Simulation summary

According to r²SCAN, Ba2Pd4InSn3 intermetallic (No. 115) has a plasma frequency of 4.12 eV, a square root of the mean-square Fermi velocity of 4.94 ×10⁵ m/s, a ρ_0 × λ of 15.2 ×10⁻¹⁶ Ω m², a smallest principal plasma frequency of 3.41 eV, a largest principal plasma frequency of 4.44 eV and a resistivity–mean free path product along the best axis of 12.7 ×10⁻¹⁶ Ω m².
At the r²SCAN level, MgAg4Zn4 intermetallic (No. 139) shows a plasma frequency of 8.29 eV, a square root of the mean-square Fermi velocity of 13.0 ×10⁵ m/s, a ρ_0 × λ of 9.59 ×10⁻¹⁶ Ω m², a smallest principal plasma frequency of 8.10 eV, a largest principal plasma frequency of 8.65 eV and a resistivity–mean free path product along the best axis of 8.96 ×10⁻¹⁶ Ω m².
According to r²SCAN, VPt7 intermetallic (No. 139) has a plasma frequency of 4.49 eV, a square root of the mean-square Fermi velocity of 3.15 ×10⁵ m/s, a ρ_0 × λ of 8.87 ×10⁻¹⁶ Ω m², a smallest principal plasma frequency of 3.33 eV, a largest principal plasma frequency of 4.97 eV and a resistivity–mean free path product along the best axis of 7.52 ×10⁻¹⁶ Ω m².
According to r²SCAN+rVV10, Ag2AlTeSe4 (P1) has a plasma frequency of 1.76 eV, a square root of the mean-square Fermi velocity of 2.85 ×10⁵ m/s, a ρ_0 × λ of 47.6 ×10⁻¹⁶ Ω m², a smallest principal plasma frequency of 1.08 eV, a largest principal plasma frequency of 2.16 eV and a resistivity–mean free path product along the best axis of 33.1 ×10⁻¹⁶ Ω m².
At the r²SCAN+U level, PbCr3(BO3)4 (R32) shows a plasma frequency of 0.30 eV, a square root of the mean-square Fermi velocity of 1.08 ×10⁵ m/s, a ρ_0 × λ of 663 ×10⁻¹⁶ Ω m², a smallest principal plasma frequency of 0.20 eV, a largest principal plasma frequency of 0.34 eV and a resistivity–mean free path product along the best axis of 550 ×10⁻¹⁶ Ω m².
According to r²SCAN, NiPd4 intermetallic (No. 166) has a plasma frequency of 6.20 eV, a square root of the mean-square Fermi velocity of 5.18 ×10⁵ m/s, a ρ_0 × λ of 8.11 ×10⁻¹⁶ Ω m², a smallest principal plasma frequency of 4.80 eV, a largest principal plasma frequency of 6.79 eV and a resistivity–mean free path product along the best axis of 6.51 ×10⁻¹⁶ Ω m².
At the r²SCAN level, Y3Sc4Rh4 intermetallic (No. 71) shows a plasma frequency of 2.41 eV, a square root of the mean-square Fermi velocity of 2.65 ×10⁵ m/s, a ρ_0 × λ of 25.7 ×10⁻¹⁶ Ω m², a smallest principal plasma frequency of 2.06 eV, a largest principal plasma frequency of 2.63 eV and a resistivity–mean free path product along the best axis of 22.2 ×10⁻¹⁶ Ω m².
According to r²SCAN, the yttrium copper germanide Y3Cu2Ge4 (No. 12) has a plasma frequency of 3.09 eV, a square root of the mean-square Fermi velocity of 4.29 ×10⁵ m/s, a ρ_0 × λ of 25.1 ×10⁻¹⁶ Ω m², a smallest principal plasma frequency of 2.20 eV, a largest principal plasma frequency of 3.71 eV and a resistivity–mean free path product along the best axis of 19.0 ×10⁻¹⁶ Ω m².
According to r²SCAN, the lanthanum iridium germanide LaIr2Ge (No. 141) has a plasma frequency of 1.94 eV, a square root of the mean-square Fermi velocity of 3.10 ×10⁵ m/s, a ρ_0 × λ of 42.5 ×10⁻¹⁶ Ω m², a smallest principal plasma frequency of 1.65 eV, a largest principal plasma frequency of 2.07 eV and a resistivity–mean free path product along the best axis of 39.1 ×10⁻¹⁶ Ω m².
According to r²SCAN, Mg4In3Sn2 intermetallic (No. 2) has a plasma frequency of 6.76 eV, a square root of the mean-square Fermi velocity of 10.3 ×10⁵ m/s, a ρ_0 × λ of 11.8 ×10⁻¹⁶ Ω m², a smallest principal plasma frequency of 5.98 eV, a largest principal plasma frequency of 7.19 eV and a resistivity–mean free path product along the best axis of 10.6 ×10⁻¹⁶ Ω m².
According to r²SCAN, IrAuZn2 intermetallic (No. 65) has a plasma frequency of 6.32 eV, a square root of the mean-square Fermi velocity of 10.2 ×10⁵ m/s, a ρ_0 × λ of 12.7 ×10⁻¹⁶ Ω m², a smallest principal plasma frequency of 4.55 eV, a largest principal plasma frequency of 7.64 eV and a resistivity–mean free path product along the best axis of 8.60 ×10⁻¹⁶ Ω m².
According to r²SCAN, Y2Pd2In (Cmmm) has a plasma frequency of 4.27 eV, a square root of the mean-square Fermi velocity of 5.86 ×10⁵ m/s, a ρ_0 × λ of 16.8 ×10⁻¹⁶ Ω m², a smallest principal plasma frequency of 2.85 eV, a largest principal plasma frequency of 5.19 eV and a resistivity–mean free path product along the best axis of 12.0 ×10⁻¹⁶ Ω m².
According to r²SCAN, Ir3Ge2P2 (P21/c) has a plasma frequency of 3.16 eV, a square root of the mean-square Fermi velocity of 4.25 ×10⁵ m/s, a ρ_0 × λ of 22.2 ×10⁻¹⁶ Ω m², a smallest principal plasma frequency of 2.45 eV, a largest principal plasma frequency of 3.55 eV and a resistivity–mean free path product along the best axis of 16.8 ×10⁻¹⁶ Ω m².
At the r²SCAN level, the lanthanum zinc germanide La3ZnGe3 (No. 44) shows a plasma frequency of 1.69 eV, a square root of the mean-square Fermi velocity of 2.48 ×10⁵ m/s, a ρ_0 × λ of 47.1 ×10⁻¹⁶ Ω m², a smallest principal plasma frequency of 0.59 eV, a largest principal plasma frequency of 2.64 eV and a resistivity–mean free path product along the best axis of 20.9 ×10⁻¹⁶ Ω m².
At the r²SCAN level, La4Co2Pd intermetallic (No. 122) shows a plasma frequency of 1.48 eV, a square root of the mean-square Fermi velocity of 2.67 ×10⁵ m/s, a ρ_0 × λ of 73.0 ×10⁻¹⁶ Ω m², a smallest principal plasma frequency of 1.27 eV, a largest principal plasma frequency of 1.57 eV and a resistivity–mean free path product along the best axis of 71.5 ×10⁻¹⁶ Ω m².
According to r²SCAN, ScNbMo4 (F-43m) has a plasma frequency of 4.81 eV, a square root of the mean-square Fermi velocity of 5.90 ×10⁵ m/s and a ρ_0 × λ of 13.8 ×10⁻¹⁶ Ω m².